Simulation summary

Q: What does r²SCAN+rVV10 and r²SCAN give for C2H3CuN4 (space group P21/c)?
A: The frequency ω of the strongest infrared-active mode is 814 cm-1, the highest infrared intensity among the vibrational modes is 250 km/mol, the infrared intensity sum is 2242 km/mol and the ω$_{LO}$,max is 3562 cm-1.

Task: estimate the r²SCAN result for Ag$_{2}$CdO$_{4}$ (space group I4$_{1}$/a, No. 88).
Answer: frequency ω of the strongest infrared-active mode 602 cm-1, highest infrared intensity among the vibrational modes 1049 km/mol, infrared intensity sum 2959 km/mol and ω$_{LO}$,max 648 cm-1

Task: estimate the r²SCAN result for LaTeF (space group P-6m2, No. 187).
Answer: frequency ω of the strongest infrared-active mode 251 cm-1, highest infrared intensity among the vibrational modes 588 km/mol, infrared intensity sum 1128 km/mol and ω$_{LO}$,max 312 cm-1

Task: estimate the r²SCAN result for Y$_{2}$MgSnO$_{6}$ (space group R3, No. 146).
Answer: frequency ω of the strongest infrared-active mode 386 cm-1, highest infrared intensity among the vibrational modes 2439 km/mol, infrared intensity sum 7632 km/mol and ω$_{LO}$,max 669 cm-1